First-principles data

| compound | symmetry | theory | mean Bader atomic volume of cobalt [Å3] | mean Bader atomic volume of gallium [Å3] | mean Bader atomic volume of germanium [Å3] |
|---|---|---|---|---|---|
| Co$_{5}$Ga$_{4}$Ge | P4/mmm | r2SCAN | 11.7 | 11.5 | 12.7 |